DFT results

crystal  symmetry  functional  lowest Γ-point phonon frequency excluding acoustic modes (imaginary reported as negative) [1/cm]
AgAuCl6  P312  DFT (LDA)  61.20